formula & symmetry & case & lab value & method & remark & E$_{form}$ [eV/atom] \\
\hline
AlMo$_{2}$Ti$_{3}$ & No. 123 & - & - & r2SCAN meta-GGA & - & -0.2 \\
Al4N2PAs & Pmm2 & - & - & DFT-LDA & - & -0.8 \\
InLiSi$_{2}$O$_{6}$ pyroxene & - & - & - & r2SCAN meta-GGA & - & -2.7 \\
Pt$_{2}$ZnSi$_{2}$ & No. 12 & - & - & HSE06 hybrid DFT & - & -0.6 \\
Al$_{4}$CuPt$_{3}$Sr$_{2}$ & No. 115 & - & - & r2SCAN meta-GGA & - & -0.9 \\
In$_{3}$Mo$_{2}$Sb & No. 42 & - & - & HSE06 hybrid DFT & - & 0.1 \\
Au$_{2}$Sr$_{2}$Ge$_{3}$ & No. 63 & - & - & r2SCAN meta-GGA & - & -0.6 \\
SnPt$_{2}$Ge$_{2}$ & No. 194 & - & - & r2SCAN meta-GGA & - & -0.5 \\
RuSiO4 & P-421m & - & - & r2SCAN meta-GGA & - & -2.0 \\
zinc selenite (ZnSeO$_{3}$) & No. 61 & - & ZnSeO3 (phase not stated): formation enthalpy = -155.9 kcal/mol (298 K) & r2SCAN meta-GGA & - & -1.2 \\
Li$_{2}$Ge$_{2}$S$_{5}$ & No. 25 & - & - & r2SCAN+rVV10 & - & -0.8 \\
BaAl2Se4 & Cccm & - & - & AM05 & doubtful: it includes the strain energy of another functional's geometry & -1.3 \\
CeK$_{2}$I$_{6}$ & No. 148 & - & - & r2SCAN+rVV10 & - & -1.5 \\
Bi$_{2}$Sb$_{4}$S$_{4}$Te$_{5}$ & No. 8 & - & - & PET-MAD-S 1.6+D3(BJ) (machine-learned potential) & - & -0.3 \\
La$_{4}$Se$_{2}$Cl$_{3}$ & No. 164 & - & - & r2SCAN+rVV10 & - & -2.3 \\
Sc2BiS & R-3m & - & - & optB88-vdW & - & -1.4 \\
CaAg5Cd & I-4m2 & - & - & GGA-PBEsol & - & -0.2 \\
Cs3Nb2S11 & P21/c & - & - & r2SCAN+rVV10 & - & -1.0 \\
plutonium triiodide (PuI$_{3}$) & - & 2D form & - & GGA-PBEsol & - & -1.4 \\
Mn2TaSe6 & C2/m & - & - & r2SCAN+rVV10 & - & -0.7 \\
HgCa$_{2}$AsP & No. 36 & - & - & r2SCAN meta-GGA & - & -1.0 \\
Ga$_{3}$CuPt$_{4}$Ca$_{2}$ & No. 115 & - & - & r2SCAN meta-GGA & - & -0.9 \\
HoGaO3 & Pnma & - & - & r2SCAN meta-GGA & - & -3.0 \\
Mo$_{2}$Zn$_{3}$O$_{9}$ & No. 11 & - & - & r2SCAN meta-GGA & - & -1.9 \\